First-principles data

Task: estimate the SevenNet-l3i5 (machine-learned potential) result for B6As2PSb3 in P31m.
Answer: unit cell volume 183.6 Å³ and number of formula units Z 1